Computed values

[r2SCAN] Zr5Ge4 (space group P41212): total magnetic moment = 0.00 μB/formula unit
[r2SCAN] SrPtIn2 (space group Cmcm): total magnetic moment = 0.00 μB/formula unit